Formula  Space group  Theory  Result  observed
ZnFe2O4  R3m  DFT (r2SCAN)  θ_CW -761 K; bandwidth of spin-wave excitations 134 meV  ZnFe2O4 (spinel, Fd-3m): Curie-Weiss temperature = 100 K (approximate value, magnetic susceptibility)
Gd4 O12 Zr3  P-1  DFT (r2SCAN)  θ_CW -13 K  -
HfV6Sn4  R-3m  DFT (r2SCAN)  θ_CW -941 K  -
Cu1 La2 O6 Pt1  C2/m  r2SCAN+U  θ_CW -4.7 K  -
Fe1 O6 Sb1 Zn2  R3  r2SCAN+U  θ_CW -60 K  -
Fe1 Ir1 Nb6  Pm-3  DFT (r2SCAN)  θ_CW -605 K; bandwidth of spin-wave excitations 202 meV  -
Fe1 Mg2 O8 Ta2  C2/c  r2SCAN+U  θ_CW -0.30 K  -
rhodonite (manganese metasilicate)  -  r2SCAN+U  θ_CW -29 K  Curie-Weiss temperature = -45 K (triclinic)